First-principles data

[r²SCAN+U] rhombohedral CoTe6O13 (space group R-3): shear modulus = 32 GPa, Young's modulus = 79 GPa
[r2SCAN] monoclinic AgGaGe2O6 (space group C2/c): hole mass (at 12° from [101]) = 5.0 m_e, hole mass (at 23° from [10−1]) = 8.1 m_e, hole mass (along b) = 10 m_e
[r2SCAN] tetragonal GdPS4 (space group I41/acd): nearest neighbours (P–S) = 2.04 Å, nearest neighbours (Gd–S) = 2.85 Å
[r²SCAN+U] rhombohedral LiSm2FeO6 (space group R-3): distance to the next valence band of its spin = 0.23 eV
[r²SCAN+rVV10] amorphous HfLaTaOx (Hf:La:Ta = 55:36:9) (remark: a learned potential made the glass): electronic dielectric constant = 4.32, static dielectric constant = 23.7
[r2SCAN] tetragonal SrFeRhSi2 (space group I-4m2): largest spin moment within a sphere = 2.09 μB
[PET-OMat-S (machine-learned potential)] rhombohedral Al8PAs6Sb (space group R3m): shear modulus (Hill average) = 38.07 GPa, Young's modulus (Hill average) = 95.59 GPa, elastic constant C11 = 120.8 GPa, elastic constant C12 = 38.82 GPa, elastic constant C13 = 33.23 GPa, elastic constant C33 = 134.1 GPa
[r2SCAN] Mg2Pb3S4Se (space group R-3m), (11-20) surface, 8.0 Å film (remark: doubtful: the cells may differ in a second way, such as a distortion that only some of them made, so their differences needn't come from the stated change): theoretical band gap = 2.02 eV
[r2SCAN] Cr2Mn (space group I4/mmm): log moment slope with log volume = 1.00, hydrostatic bulk modulus = 90.4 GPa
[r2SCAN] rhombohedral Ba2HfP2N6 (space group R-3m): electron density of states mass = 0.80 m_e, effective density of conduction states at 300 K = 1.8e+19 per cm³, distance to the next conduction band = 0.61 eV, hole mass = 0.79 m_e, hole density of states mass = 1.0 m_e, effective density of valence states at 300 K = 2.7e+19 per cm³
[r2SCAN] ScCoAs (space group Pnma): states at the Fermi level per eV per atom of its element (Sc 3d) = 0.20, states at the Fermi level per eV per atom of its element (Co 3d) = 0.29, states at the Fermi level per eV per atom of its element (As 4s) = 0.003, states at the Fermi level per eV per atom of its element (As 4p) = 0.052
[RPBE] tetragonal Nb2OsB2 (space group P4/mnc), (101) surface plane: adsorption energy of O by RPBE = -1.48 eV
[r2SCAN] tetragonal WPtNi6 (space group P4/mmm): formation energy = -0.04 eV per atom
[r²SCAN+U] triclinic Tl2Mn(H2P2O7)2·2H2O (space group P-1): magnetisation = 0.15 T
[HSE06 + SOC] rhombohedral ZnAlAsS (space group R3m), negative charge carriers (e⁻): highest power factor over relaxation time (with a coefficient of at least 100 microvolt per K, 300 K) = 1.8 ×10¹⁰ W/(m K² s), highest power factor over relaxation time (with a coefficient of at least 100 microvolt per K, 600 K) = 5.4 ×10¹⁰ W/(m K² s)
[r2SCAN] orthorhombic YCo2Ge4 (space group Pnma): plasma frequency = 2.80 eV, rms Fermi velocity = 3.96 ×10⁵ m/s, resistivity times mean free path = 26.4 ×10⁻¹⁶ Ω m², lowest plasma frequency = 1.28 eV, highest plasma frequency = 4.13 eV, resistivity times mean free path along best axis = 12.7 ×10⁻¹⁶ Ω m²
[r2SCAN] BaSi6 (space group Im-3m): elastic constant (C11) = 134 GPa, elastic constant (C12) = 48.4 GPa, elastic constant (C44) = 5.9 GPa
[r2SCAN] monoclinic KFeS2 (space group P21/c): magnetic moment = 0.00 μB per atom
[r2SCAN] tetragonal MgAgIn2 (space group I4/mmm) (remark: elastically unstable): density = 6.96 g/cm³
[r²SCAN with HSE06 band edges] β-B2O3 (space group Cmc21), N on O's site, site 8b at 0.21 0.13 0.35, in the growth that favours it most (remark: further charges may be stable): formation energy with Fermi level at valence band top (charge 0) = 2.06 eV, formation energy with Fermi level at valence band top (charge -1) = 5.26 eV
[GW (G₀W₀@r²SCAN)] monoclinic Ge4SSe2Te (space group Pm), free-standing 2D crystal, 2-layer: theoretical smallest direct gap = 1.875 eV
[r²SCAN+rVV10] NH4InI3 (space group Pmm2): unscreened plasma energy of free electrons = 2.93 eV, least unscreened plasma energy over polarisations = 2.40 eV, lowest plasmon = 1.46 eV, interband onset = 2.28 eV, width of clear window above plasmon = 0.82 eV, sunlight absorbed by an opaque piece = 70 %
[r2SCAN] tetragonal BaC4O4 (space group I4/mcm): electron density of states mass = 9.4 m_e, effective density of conduction states at 300 K = 7.2e+20 per cm³, distance to the next conduction band = 0.00 eV, hole mass = 2.9 m_e, hole density of states mass = 7.3 m_e, effective density of valence states at 300 K = 4.9e+20 per cm³
[r2SCAN] tetragonal CaScPt2Ga (space group I-4m2): volume = 20.2 Å³ per atom
[r²SCAN+rVV10 with HSE06 band edges] P-6m2 ZrTe(11-20) on Pnma SrIn2O4(100) (remark: this method failed a lab check: a barrier's change between two metals on one substrate): electron barrier = -0.11 eV, hole barrier = 3.59 eV
[r²SCAN+rVV10] monoclinic C8H20ClLiO8 (space group C2/c): electrons per atom (filled shells, H 1s) = 0.8, band centre from the valence band top (filled shells, H 1s) = -5.12 eV, electrons per atom (filled shells, C 2p) = 2.9, band centre from the valence band top (filled shells, C 2p) = -4.69 eV, electrons per atom (filled shells, O 2p) = 4.6, band centre from the valence band top (filled shells, O 2p) = -3.25 eV
[r2SCAN] tetragonal Ba3Pa2O5N2 (space group I4/mmm): energy above hull = 56 meV/atom, cohesive energy = 6.44 eV/atom, density = 7.32 g/cm³, formation energy with spin-orbit coupling = -2.902 eV/atom
[r2SCAN] hexagonal YPtP (space group P63/mmc): permittivity at 633 nm (ε1) = 3.7, permittivity at 633 nm (ε2) = 12
[r2SCAN] brannerite-type ZnV2O6: energy above hull = 5 meV/atom, cohesive energy = 5.43 eV/atom, density = 4.36 g/cm³; vs experiment: ZnV2O6 (C2): density 4.38 g/cm³ (single crystal, X-ray density)
[r²SCAN+rVV10] ThSe2 (space group Pnma), at 300 K: lattice thermal conductivity = 1.6 W/(m K), isotopically pure lattice thermal conductivity = 1.7 W/(m K), lattice thermal conductivity in 100 nm grains = 1.3 W/(m K), lattice thermal diffusivity = 1.0 mm²/s, isochoric heat capacity = 1.57 MJ/(m³ K), heat capacity weighted anharmonic linewidth percent of frequency = 2.0
[PBEsol+DMFT] Ru4CoIr7 (space group C2): theoretical band gap = 0.00 eV
[r2SCAN] tetragonal SrAu5Ga (space group I-4m2): theoretical band gap = 0.00 eV